First-principles data

r2SCAN+rVV10 run on NaH6TeO6F (space group R3) finished: elastic stiffness constant C11 = 62.2 GPa, elastic stiffness constant C12 = 21.0 GPa, elastic stiffness constant C13 = 33.4 GPa, elastic stiffness constant C33 = 92.1 GPa, elastic stiffness constant C44 = 25.5 GPa, elastic stiffness constant C14 = -6.7 GPa
r2SCAN run on TaV5C6 (space group C2/m) finished: E_f = -0.54 eV atom⁻¹
a dielectric-dependent hybrid with spin–orbit coupling run on KSb0.75Ta0.25O3/Sr0.5Pb0.5Zr0.5Hf0.5O3 interface, pseudomorphic on BaSn0.25Ti0.75O3(001) finished: hole barrier from the first layer into the second layer = -1.485 eV, computed energy gap of the first layer = 2.701 eV, computed energy gap of the second layer = 4.173 eV
r2SCAN+U run on K6MnF8 (space group Fm-3m) finished: energy above the ground-state hull = 14 meV atom⁻¹, mass density = 2.55 g cm⁻³
r2SCAN run on SrCu5Ge2 (space group Immm) finished: bare Drude plasma energy = 5.34 eV, minimum unscreened plasma energy over polarizations = 4.85 eV, lowest bulk plasmon energy = 14.44 eV, plasmonic quality factor −ε_1/ε_2 at 633 nm = 0.80, solar-weighted absorptance of an optically thick sample = 35 %, VLT (10 nm film) = 41 %
r2SCAN run on CoNiPd (space group C2/m) finished: elastic stiffness constant C44 = 47.7 GPa, elastic stiffness constant C55 = 102 GPa, elastic stiffness constant C66 = 114 GPa, elastic stiffness constant C15 = -30.6 GPa, elastic stiffness constant C25 = 13.2 GPa, elastic stiffness constant C35 = 18.0 GPa
r2SCAN run on defect stannite ZnGa2Se4 finished: specific heat at constant volume at 298 K = 0.316 kJ/(kg K)
r2SCAN with HSE06 band edges run on delafossite CuScO2 (space group R-3m), Co on Sc's site finished: unpaired-electron count n_unp at a net charge of 0 = 0.00, unpaired-electron count n_unp at a net charge of -1 = 3, unpaired-electron count n_unp at a net charge of -2 = 2
HSE06 with spin–orbit coupling run on ordered In0.5Ga0.5AlO3 (space group C2/c), p-type carriers finished: Seebeck coefficient S at room temperature and doping concentration 1e+18 cm⁻³ = 629 μV K⁻¹, Seebeck coefficient S at room temperature and doping concentration 1e+19 cm⁻³ = 432 μV K⁻¹, Seebeck coefficient S at room temperature and doping concentration 1e+20 cm⁻³ = 243 μV K⁻¹, Seebeck coefficient S at room temperature and doping concentration 1e+21 cm⁻³ = 88 μV K⁻¹
r2SCAN+rVV10 and r2SCAN run on InPSe3S (space group P1) (remark: signs depend on the cell's orientation) finished: e21 = -0.03 C/m², e22 = 0.03 C/m², e23 = -0.02 C/m², e24 = -0.06 C/m², e25 = 0.04 C/m², e26 = 0.02 C/m²
optPBE-vdW run on Cu2ZnSnSe4 (space group I-42m) finished: computed largest E_g near the Fermi energy = 0.344 eV, computed ε(lowest unoccupied) − ε(highest occupied) = 0.000 eV [experiment: Cu2ZnSnSe4 (I-4): band gap 1.0 eV (direct)]
HSE06 run on SrAgGe3 (space group I4mm) finished: computed band gap E_g = 0.00 eV
r2SCAN run on BaScSi (space group P4/nmm) finished: ε_1 at 633 nm = 11, optical dielectric constant (imaginary part, 633 nm) = 14
r2SCAN run on BaIrAsF (space group P4/nmm) finished: modulus of elasticity in shear = 47.5 GPa, Young's modulus = 121 GPa, Poisson ratio (ν) = 0.27, mass density = 8.64 g cm⁻³, bulk modulus (K) = 84.6 GPa, A_U = 0.27
HSE06 run on FeRhNi4 (space group Amm2) (remark: doubtful: the cell isn't fully relaxed) finished: E_f = -0.19 eV atom⁻¹
r2SCAN+U+rVV10 run on MoO2 (space group R3m), at T = 600 K finished: lattice thermal conductivity κ_L in the a direction = 87 W m-1 K-1, lattice thermal conductivity along the b axis = 87 W m-1 K-1, c-axis phonon thermal conductivity k_ph = 2.3 W m-1 K-1